* ZrGe2 (P6222): r2SCAN-L unit cell volume (Z = 3) 164.7 Å³
* In3AlN4 (R3m): optPBE-vdW unit cell volume (hexagonal axes) 354.9 Å³, number of formula units Z 3
* Mg2Y6Ga3Si (I4mm): r2SCAN unit cell volume 574.9 Å³, number of atoms in the cell 24
* ScW3B4 (Pmm2): r2SCAN unit cell volume 86.16 Å³, number of atoms in the cell 8, volume per atom 10.77 Å³
* cubic Rb3Bi (Fm-3m): PBE+D3 unit cell volume (Z = 4) 739.8 Å³
* TaWMo2C4 (P-6m2): PBEsol unit cell volume 96.48 Å³, number of formula units Z 1
* HfRu4Zn2Ge (P4/mmm): PBEsol unit cell volume 112.3 Å³, number of atoms in the cell 8
* Ru3S5F2 (P21): r2SCAN+rVV10 unit cell volume 1165 Å³, number of atoms in the cell 80
* Tl3(BH4)Cl2 (P3m1): vdW-DF-cx unit cell volume (Z = 1) 203.9 Å³
* SrZrV2O8 (P-3m1): r2SCAN unit cell volume 188.2 Å³, number of formula units Z 1
* KNaC2N2 (Pmc21): MACE-MPA-0 (machine-learned potential) (remark: doubtful: it relaxed to a cell whose proportions differ from the given one's by over 8%) unit cell volume (12 atoms) 362.1 Å³
* LaY2ScO6 (R3): PBE unit cell volume (hexagonal axes) 434.1 Å³, number of formula units Z 3, volume per atom 14.47 Å³